Simulation summary

r²SCAN run on Zn3BeS4 (space group P-43m) finished: shear modulus = 41.8 GPa, Young modulus = 107 GPa, Poisson ratio (ν) = 0.28, theoretical density = 3.80 g/cm³, bulk modulus B = 82.8 GPa, elastic anisotropy (universal index) = 0.68
r²SCAN run on Mn2Fe21B6 (space group Fm-3m) finished: average Bader charge of Mn = 0.59 e, average Bader charge of Fe = 0.19 e, average Bader charge of B = -0.88 e
r²SCAN run on ordered Ga0.75Al0.25N (space group P-43m), Vac_N[0], N-rich chemical potentials finished: E_form = 4.7 eV
r²SCAN run on AuGe4BiSb4 (space group P2), at 3 gigapascals finished: atomic volume = 24 A^3/atom
r²SCAN run on Pd6Ag5Zn intermetallic (space group Cmmm) finished: Drude plasma frequency = 5.98 eV, Fermi velocity vF (rms) = 7.48 ×10⁵ m/s, ρ·λ = 11.7 ×10⁻¹⁶ Ω m², minimum unscreened plasma frequency = 5.93 eV, Drude plasma energy (maximum over directions) = 6.06 eV, electrical resistivity times electron mean free path (ρ·λ) for transport along the best axis = 11.0 ×10⁻¹⁶ Ω m²
r2SCAN+rVV10 run on lanthanum nickel iodide (La2Ni2I) (space group P-6m2) finished: per-atom electron population of the occupied La(5d) states = 2.3, band center ε_5d − EF of occupied La states = -2.34 eV, per-atom electron population of the occupied La(4f) states = 0.2, band center ε_4f − EF of occupied La states = -2.06 eV, per-atom electron population of the occupied Ni(3d) states = 8.8, band center ε_3d − EF of occupied Ni states = -2.00 eV
r2SCAN+rVV10 run on CaSn2Te4 (space group Cmcm) finished: electronic density of states at the Fermi level N(EF) = 0.065 per eV per atom
r2SCAN+U run on lithium tin vanadium oxide (Li4Sn3V5O16) (space group P1) finished: ΔE_hull = 60 meV atom⁻¹, theoretical density = 4.91 g/cm³, ΔHf (incl. SOC) = -2.263 eV atom⁻¹
r2SCAN with HSE06 band edges run on columbite TiO2, Ga_Ti finished: zero-phonon line for electron capture in charge state 0 = 3.59 eV, E_rel (e⁻ capture at q = 0) = 1.01 eV, ⟨ħω⟩ (e⁻ capture, initial q = 0) = 60 meV, S (Huang–Rhys, lower bound) for e⁻ capture at q = 0 = 16.8, classical CC-diagram barrier to nonradiative electron trapping by a defect of charge 0 = 1.65 eV, emission peak energy for radiative electron capture in charge state 0 = 2.58 eV
r²SCAN run on potassium europium fluoride (K2EuF6) (space group Immm), T/K = 300 finished: median mean free path Λ of thermal energy carriers = 14 nm, median group velocity of heat-carrying phonons = 2.2 km s⁻¹, median τ of heat-carrying phonons = 5.4 ps
r2SCAN with HSE06 band edges run on ordered AgGaTe0.5S1.5 (space group C2), Ga_Ag, in the growth limit that most favours this defect (remark: further charges may be stable) finished: ΔEf(q = +2) with the Fermi energy at the VBM = -0.86 eV, ΔEf(q = +1) with the Fermi energy at the VBM = 0.24 eV, ΔEf(q = 0) with the Fermi energy at the VBM = 1.22 eV
r²SCAN run on ordered Cd0.25Mg0.5Zn0.25Se0.25Te0.75 (space group Amm2) finished: lowest optical-branch frequency at the BZ center (negative for an imaginary mode) = 30.98 1/cm